Calculations on intermetallic Ag6ZnAl in P-6m2 with r2SCAN (remark: metallic, and in good metals electrons carry most of the heat) yield a Wiedemann–Franz electronic thermal conductivity at room temperature of 100 W m⁻¹ K⁻¹, a K/μ of 4.31, a longitudinal wave velocity of 3.89 km/s, a transverse sound velocity of 1.64 km/s, a vm of 1.85 km/s, a ΘD of 217 K and an amorphous limit of the lattice thermal conductivity of 0.61 W m⁻¹ K⁻¹.